Calculated properties

* Ac(OH)3 (space group P63/m): r2SCAN field gradient Vzz (H) 4.61 ×10²¹ V/m², field gradient's asymmetry (H) 0.01, quadrupole coupling size (H) 0.319 MHz, highest NQR line (H) 0.240 MHz
* orthorhombic TaRhCu (space group Imm2, #44): r2SCAN field gradient Vzz (Ta) -2.47 ×10²¹ V/m², field gradient's asymmetry (Ta) 0.18, quadrupole coupling size (Ta) 190 MHz, highest NQR line (Ta) 40.5 MHz, field gradient Vzz (Rh) 5.78 ×10²¹ V/m², field gradient's asymmetry (Rh) 0.39